DFT results

GeNbSb (P4/nmm), C_i center by r2SCAN -> binding energy of one added C atom -2.99 eV, volume that one added C atom takes up 13.5 Å³, change of the cell's net moment with one C atom added 0.00 μB